Simulation summary

1. strontium zinc oxide in Pnma: HSE06 with spin-orbit coupling where it matters, averaged at 300 K, over all directions average hole effective mass (HSE06) 2.04 m0